DFT results

- iodine(I) bromide [Cmcm]: r2SCAN+rVV10 DOS effective mass md* of the conduction band 3.2 m0, conduction-band effective DOS at 300 K 1.4e+20 cm⁻³, E_CB2 − E_CB1 0.00 eV, hole effective mass 1.3 m0, density of states effective mass of holes 5.3 m0, effective density of states in the valence band at 300 K 3e+20 cm⁻³